Computed values

Zr2CN [I41/amd] was studied in DFT-r2SCAN (remark: 92% if the elements aren't told apart), where its relative area of the most exposed facet family in the Wulff construction equals 60 %. Ni6Pt5 [P1] was studied in DFT-r2SCAN (remark: 74% if the elements aren't told apart), where its relative area of the most exposed facet family in the Wulff construction equals 20 %.